Simulation summary

HSE06 run on HfCo2Si2 (#139), +1% biaxial strain parallel to (110) finished: volume = 13.2 Å³ per atom
r²SCAN+rVV10 run on P31c Si3N4(10-10) on F-43m BN(110) finished: work of separation = 1.41 J/m², shortest distance across = 1.49 Å, interface dipole = 0.756 eV